Simulation summary

| formula | symmetry | theory | conventional cell volume (40 atoms) [Å³] |
|---|---|---|---|
| K2YIO6 | Fm-3m, No. 225 | r2SCAN | 556.8 |